DFT results

Within r²SCAN+rVV10, Ni3CoTe8 in #164 is found to have a ΔHf of -0.23 eV/atom. Within r²SCAN+rVV10, KBaI3 in #63 is found to have a ΔHf of -1.88 eV/atom. Within DFT-r2SCAN, Ca2PdZn4Ga3 in #115 is found to have a ΔHf of -0.43 eV/atom. antiperovskite Ti3InN was studied in WC, where its ΔHf equals -0.98 eV/atom. Within RPA@r²SCAN, MgZn2SSe2 in #156 is found to have a ΔHf of -0.97 eV/atom. Within r²SCAN+U, CrTi23O48 in Pmmm is found to have a ΔHf of -3.24 eV/atom. NaBiSnS3 in #11 was studied in r²SCAN+rVV10, where its ΔHf equals -0.71 eV/atom. CaNi2O3(O2) in #59 was studied in r²SCAN+U, where its ΔHf equals -1.35 eV/atom. Within DFT-r2SCAN, Ti3Pd2Al in #65 is found to have a ΔHf of -0.53 eV/atom. Within DFT-r2SCAN, Ba2RhAg2 in #12 is found to have a ΔHf of -0.19 eV/atom. RbZn3GaS5 in P2221 was studied in DFT-r2SCAN, where its ΔHf equals -1.04 eV/atom. Within r²SCAN+rVV10, Bi2ZrO5 in P21/c is found to have a ΔHf of -2.20 eV/atom. Within r²SCAN+rVV10, RbLiPu2Br8 in #10 is found to have a ΔHf of -1.84 eV/atom. Within DFT-r2SCAN, ScFe2Ge2 in I4/mmm is found to have a ΔHf of -0.39 eV/atom. Hf3NiAl2N in #227 was studied in DFT-r2SCAN, where its ΔHf equals -1.03 eV/atom. LuSbO4 in #88 was studied in BLYP (remark: doubtful: it includes the strain energy of another functional's geometry), where its ΔHf equals -2.18 eV/atom.